Computed values

DFT-PBE run on InSc2N3 [Immm] finished: cell volume (12 atoms) = 144.6 Å³, volume per atom = 12.05 Å³
DFT-r2SCAN run on Tb₃In₅S₁₂ [P2₁/m] finished: cell volume (40 atoms) = 905.6 Å³
PET-MAD-S 1.6 (machine-learned potential) run on Sr₂ZnAl₆ [C2/m] finished: cell volume = 389.9 Å³, number of formula units Z = 2
DFT-PBE run on Mg4H5F3 [Imm2] finished: cell volume (Z = 2) = 257.0 Å³
DFT-PBE run on austenite (iron) (remark: not the ground state) finished: cell volume (4 atoms) = 42.30 Å³
r2SCAN+rVV10 run on CsNa₃Ga₄Sb₁₆ [P2₁/m] finished: cell volume (48 atoms) = 1512 Å³
r2SCAN+rVV10 run on Ca4Pb4Mg4W3TeO24 [P1] finished: cell volume = 483.6 Å³, number of atoms in the cell = 40, volume per atom = 12.09 Å³
DFT-r2SCAN run on molybdenum triboride (MoB₃) [R3̄m] finished: cell volume (hexagonal axes) = 219.4 Å³, number of formula units Z = 6
DFT-r2SCAN run on ScHfB₄ [P6/mmm] finished: cell volume = 59.76 Å³, number of formula units Z = 1
rVV10 run on InGaSSe [R3m] finished: cell volume (hexagonal axes) = 631.9 Å³, number of formula units Z = 6
AM05 run on InMnSn [P4/nmm] finished: cell volume = 120.5 Å³, number of formula units Z = 2
r2SCAN+D3(BJ)+SOC run on Sc₂Sb [P4/nmm] finished: cell volume = 136.1 Å³, number of formula units Z = 2
r2SCAN+rVV10 run on Gd2C [R-3m] finished: cell volume (hexagonal axes) = 208.2 Å³, number of formula units Z = 3, volume per atom = 23.13 Å³
r2SCAN+rVV10+SOC run on SnGe3 [I-42d] finished: cell volume = 405.6 Å³, number of atoms in the cell = 16
MACE-MPA-0 (machine-learned potential) run on Cu₄In₃Sn₃ [P3m1] finished: cell volume = 210.8 Å³, number of atoms in the cell = 10, volume per atom = 21.08 Å³
SevenNet-l3i5 (machine-learned potential) run on Sr2ZnTe2F2 [P-4m2] finished: cell volume = 173.5 Å³, number of formula units Z = 1